DFT results

## Pd₆GaSn (space group P4/mmm, no. 123)
DFT-r2SCAN results
ρλ along the worst axis: 12.8 ×10⁻¹⁶ Ω m²

## amorphous germanium-antimony-tellurium (12 at.% Ge, 26 at.% Sb and 62 at.% Te)
r2SCAN with HSE06's shift results
remark: a learned potential made the glass; this method failed a lab check: Tauc gap, between like materials
calculated Tauc gap energy ET: 0.599 eV

## brookite-structured TiO₂(001)–Sb(0001) interface
r2SCAN+rVV10 results
equilibrium interface separation deq: 2.69 angstrom

## rosiaite-type SrSb₂O₆
r2SCAN+rVV10 results
ρ: 5.49 g cm⁻³
formation energy with respect to competing phases: -86 meV per atom
cohesion energy: 4.87 eV per atom

## Zr2Ge (space group P4/nmm)
WC results
DOS within ~0.2 eV of EF: 0.662 states/eV per atom

## fluorite-type PtAl2 (space group Fm-3m), +2.4% uniaxial strain along [111], other dimensions held
DFT-HSE06 results
lowest zone-centre optic mode frequency (negative when imaginary): 215.4 cm⁻¹

## CaZn2F6 (space group P-31m)
DFT-r2SCAN results
total magnetic moment per atom: 0.00 Bohr magnetons per atom

## MgMnCrS₄ (space group C2/c, no. 15)
DFT-r2SCAN results
Pugh's ductility index (B/G): 2.77
speed of sound (longitudinal): 6.04 km s⁻¹
transverse sound velocity: 2.98 km s⁻¹
average sound velocity: 3.35 km s⁻¹
Debye temperature: 373 K
κL,min: 0.94 W/m·K

## Na₁₄Mn₂O₉ (space group P3̄, no. 147)
r2SCAN+U and HSE06 results
ε∞: 2.82
ε0 − ε∞: 3.70
refractive index: 1.68
birefringence magnitude: 0.000
sub-gap reflectivity R: 0.064
electronic polarizability: 31.8 Å³ per formula unit

## Cs2BiOF5 (space group I4mm)
DFT-r2SCAN results
remark: doubtful: two programs disagree under PBEsol
volume per atom: 22.6 Å3/atom

## NpS₂I₂ (space group C2/m, no. 12)
r2SCAN+rVV10 results
enthalpy of formation: -1.13 eV per atom

## ZnTi₂₈N₃₅ (space group I4/m, no. 87)
DFT-r2SCAN results
total magnetic moment per atom: 0.00 Bohr magnetons per atom